DFT results

r2SCAN run on Ca2ClCo2 [P63/mmc] finished: shear modulus = 24 GPa, Young's modulus = 63 GPa
r2SCAN run on O2Rb2Sn [P212121] finished: electron mass (along a) = 0.96 m_e, electron mass (along b) = 1.3 m_e, electron mass (along c) = 5.4 m_e